Simulation summary

* DyFeCo3Ga (P2/m, #10): DFT (r2SCAN) V/N 14.5 Å3/atom
* Ta4N (R-3m, #166): DFT (r2SCAN) V/N 15.5 Å3/atom